DFT results

According to r2SCAN, ScUC2 (space group R-3m, No. 166) has a unit cell volume (hexagonal axes, Z = 3) of 173.5 Å³ and a volume per atom of 14.46 Å³.